First-principles data

[r²SCAN+rVV10] CsCl-type PdSc: unit cell volume (2 atoms) = 35.34 Å³, volume per atom = 17.67 Å³
[PBEsol+U] NaBiTi2O6 (bismuth sodium titanate) (R3): unit cell volume (hexagonal axes) = 354.9 Å³, number of formula units Z = 3
[MACE-MPA-0 (machine-learned potential)] SnGe (P63mc): unit cell volume = 114.6 Å³, number of formula units Z = 2, volume per atom = 28.65 Å³
[r²SCAN] La2RuAu (P4/mmm): unit cell volume = 98.16 Å³, number of formula units Z = 1
[rVV10] WRe3O12 (Pmm2): unit cell volume (Z = 1) = 201.5 Å³
[r²SCAN] Mn4CrTa (F-43m): unit cell volume = 329.3 Å³, number of atoms in the cell = 24
[r²SCAN+rVV10] CrTe3 (chromium tritelluride) (P21/c): unit cell volume = 934.1 Å³, number of formula units Z = 8
[SevenNet-l3i5 (machine-learned potential)] HfZr2Ru3 (P4/mmm): unit cell volume (6 atoms) = 104.8 Å³
[GGA-PBEsol] Mn2Ti Laves phase: unit cell volume = 146.0 Å³, number of formula units Z = 4
[GGA-PBEsol] Ga3N2As (R3): unit cell volume (hexagonal axes, 36 atoms) = 527.3 Å³, volume per atom = 14.65 Å³
[PET-OMat-S (machine-learned potential)] SnAu3Sb2 (I4/mmm): unit cell volume (Z = 2) = 289.0 Å³
[GGA-PBEsol] Cu2AlRh (Pmm2): unit cell volume (Z = 2) = 101.6 Å³
[r²SCAN+D3] Mg(OH)2·H2O (Cc): unit cell volume = 216.6 Å³, number of atoms in the cell = 32
[r²SCAN+rVV10] NaInTe2 (I4/mcm): unit cell volume = 493.4 Å³, number of formula units Z = 4, volume per atom = 30.84 Å³
[SG4] LaAg2Al2 (I4/mmm): unit cell volume = 208.8 Å³, number of formula units Z = 2, volume per atom = 20.88 Å³
[r²SCAN] InIrFeTi (F-43m): unit cell volume (16 atoms) = 245.1 Å³, volume per atom = 15.32 Å³
[SevenNet-0+D3(BJ) (machine-learned potential)] PtSnHfSe6 (P3m1): unit cell volume (9 atoms) = 211.1 Å³
[GGA-PBEsol] ordered Ba0.5Sr0.5PbO3 (P4/mmm): unit cell volume (10 atoms) = 154.4 Å³, volume per atom = 15.44 Å³
[r²SCAN+rVV10] GdMoO4Cl (C2/m): unit cell volume = 491.4 Å³, number of formula units Z = 4, volume per atom = 17.55 Å³
[vdW-DF3-opt2] K2SiO3 (potassium metasilicate) (P21/c): unit cell volume = 1192 Å³, number of formula units Z = 12
[GGA-PBE] SrAl2ZrO6 (P4/mmm): unit cell volume (Z = 1) = 102.9 Å³
[r²SCAN] Ag2Mg4Sr (P42/mnm): unit cell volume = 331.9 Å³, number of formula units Z = 2
[GGA-PBEsol] Ba6Ni5O15 (R32): unit cell volume (hexagonal axes, 78 atoms) = 1058 Å³, volume per atom = 13.57 Å³
[SevenNet-0+D3(BJ) (machine-learned potential)] AlNaSe2 (P-3m1): unit cell volume (Z = 1) = 82.35 Å³
[r²SCAN] PtMo (P4/nmm): unit cell volume = 61.58 Å³, number of formula units Z = 2, volume per atom = 15.40 Å³
[PET-MAD-S 1.6 (machine-learned potential)] TiS2 (titanium(IV) sulfide) (C2/m): unit cell volume = 525.4 Å³, number of atoms in the cell = 24
[PET-OMAD-S (machine-learned potential)] Cu3Au-type Nb3Si: unit cell volume = 65.38 Å³, number of atoms in the cell = 4
[PET-OMat-S (machine-learned potential)] Y6PdIn2 (P-62m): unit cell volume = 253.9 Å³, number of formula units Z = 1
[PET-OMat-S (machine-learned potential)] rock-salt platinum hydride: unit cell volume = 74.13 Å³, number of formula units Z = 4
[DFT-LDA] GaBSb2 (P3m1): unit cell volume (4 atoms) = 89.46 Å³
[GGA-PBEsol] GaSbPAs (R3m): unit cell volume (hexagonal axes) = 319.2 Å³, number of atoms in the cell = 12
[r²SCAN] ordered Sn0.1Si0.9 (Cm): unit cell volume (20 atoms) = 428.6 Å³